First-principles data

We ran BEEF-vdW on Lu2NO (R-3m, #166) and found that its volume of the conventional unit cell (hexagonal axes, 12 atoms) is 160.9 Å³ and its volume per atom is 13.41 Å³.

When FeP (iron monophosphide) (P4_2/mmc, #131) is calculated with DFT-PBE, the volume of the conventional unit cell is 49.24 Å³ and the number of formula units Z is 2.

We ran DFT-PBEsol on Ag3Sn (P6_3/mmc, #194) and found that its volume of the conventional unit cell is 145.4 Å³ and its number of formula units Z is 2.

We ran rVV10 on Sr2SI2 (R-3m, #166) and found that its volume of the conventional unit cell (hexagonal axes, 15 atoms) is 552.0 Å³.

When WB2 (tungsten diboride) (R-3m, #166) is calculated with DFT-PBEsol, the volume of the conventional unit cell (hexagonal axes) is 162.9 Å³ and the number of atoms in the cell is 18.

We ran PW91 on K2Al3Ga3 (R3m) and found that its volume of the conventional unit cell (hexagonal axes) is 583.9 Å³ and its number of formula units Z is 3.

We ran DFT-r2SCAN on Li2PdTe (Fm-3m) and found that its volume of the conventional unit cell is 264.0 Å³ and its number of atoms in the cell is 16.

When Sr3TeO6 (strontium orthotellurate) (R-3, #148) is calculated with DFT-PBE, the volume of the conventional unit cell (hexagonal axes, Z = 3) is 463.8 Å³.

When KSi2BO6 (P1, #1) is calculated with DFT-r2SCAN, the volume of the conventional unit cell (20 atoms) is 254.4 Å³.

When VPt3 (P6_3/mmc, #194) is calculated with CHGNet 0.3.0 (machine-learned potential), the volume of the conventional unit cell is 120.0 Å³ and the number of formula units Z is 2.

We ran r²SCAN+D3(BJ) on SrCaBi4O8 (Cm, #8) and found that its volume of the conventional unit cell is 487.2 Å³ and its number of formula units Z is 2.

We ran DFT-PBE on HfTaCN (P4/mmm, #123) and found that its volume of the conventional unit cell (Z = 1) is 46.10 Å³.

We ran SevenNet-0 (machine-learned potential) on VB (vanadium monoboride) (Pnma, #62) and found that its volume of the conventional unit cell is 73.33 Å³ and its number of atoms in the cell is 8.

When CuSiO3 (copper metasilicate) (Pmma, #51) is calculated with r²SCAN+rVV10, the volume of the conventional unit cell (10 atoms) is 112.0 Å³.

When Sr2WMoO8 (I-4) is calculated with DFT-HSE06, the volume of the conventional unit cell is 355.2 Å³, the number of formula units Z is 2 and the volume per atom is 14.80 Å³.

When Pt2Ga (Fm-3m) is calculated with DFT-r2SCAN, the volume of the conventional unit cell is 196.9 Å³ and the number of formula units Z is 4.